{"formula": "rhombohedral TlFrCl3", "sg": "R-3, rhombohedral", "xc": "r2SCAN+rVV10", "ab-plane effective electron mass [m₀]": 0.30, "electron effective mass along c [m₀]": 0.41}
{"formula": "tetragonal Au2Yb", "sg": "I4/mmm, tetragonal", "xc": "r²SCAN", "remark": "metallic, and in good metals electrons carry most of the heat", "bulk/shear modulus ratio": 2.81, "longitudinal elastic wave velocity (vl) [km s⁻¹]": 2.92, "shear wave velocity [km s⁻¹]": 1.43, "mean sound speed [km s⁻¹]": 1.61, "T_Debye [K]": 174, "amorphous limit of the lattice thermal conductivity [W/(m K)]": 0.43}